Mg₂SrN₂ (No. 164) by PBE+D3 => volume of the unit cell 73.42 Å³, number of formula units Z 1, volume per atom 14.68 Å³
Au₂Cs₃Cl₂Br₃ (No. 139) by rMS-RPBEl => cell volume (20 atoms) 847.7 Å³